In3GaAs4 in Pmm2, orthorhombic
functional: MS0
unit-cell volume: 217.1 Å³
number of formula units Z: 1

SrBi2Se4 in Pnma
functional: r2SCAN+rVV10
unit cell volume (28 atoms): 816.8 Å³

Cs2FeBr6 in Fm-3m, cubic
functional: r2SCAN+U
unit cell volume (Z = 4): 1228 Å³

VW2Ni4Pt2 in Immm, orthorhombic
functional: r2SCAN
unit cell volume (Z = 2): 231.8 Å³
volume per atom: 12.88 Å³

FeF2 in P42/mnm, tetragonal
functional: PBEsol
cell volume: 71.02 Å³
number of atoms in the cell: 6

Li6CoMnN4 in I222, orthorhombic
functional: PBEsol
remark: doubtful
unit cell volume: 206.5 Å³
number of atoms in the cell: 24
volume per atom: 8.606 Å³

In(OH)3 in R-3, rhombohedral
functional: r2SCAN+D3
unit cell volume (hexagonal axes, 84 atoms): 753.5 Å³

MgAl2S4 in R-3m
functional: PET-OMat-S+D3(BJ) (machine-learned potential)
unit cell volume (hexagonal axes, 21 atoms): 424.9 Å³
volume per atom: 20.23 Å³

YInO3 in R32, rhombohedral
functional: MACE-MPA-0+D3(BJ) (machine-learned potential)
unit cell volume (hexagonal axes): 418.6 Å³
number of formula units Z: 6
volume per atom: 13.95 Å³

ScZrInGa in P4mm
functional: r2SCAN
unit-cell volume: 81.09 Å³
number of atoms in the cell: 4
volume per atom: 20.27 Å³

Ti3Pt3Ge2C in I-4m2, tetragonal
functional: HSE06
unit-cell volume (18 atoms): 293.0 Å³

Na3Au3Sb2 in R-3m, rhombohedral
functional: r2SCAN
volume of the unit cell (hexagonal axes): 603.4 Å³
number of atoms in the cell: 24
volume per atom: 25.14 Å³